DFT results

Q: What does r²SCAN give for Nb$_2$IrAl$_3$ in P6$_3$/mmc (remark: metallic, and in good metals electrons carry most of the heat)?
A: The electronic thermal conductivity by Wiedemann Franz at 300 K is 15 W/(m K), the bulk over shear modulus is 1.73, the longitudinal sound speed is 6.34 km/s, the transverse sound speed is 3.62 km/s, the mean sound speed is 4.02 km/s, the Debye temperature is 481 K and the minimum lattice thermal conductivity is 1.2 W/(m K).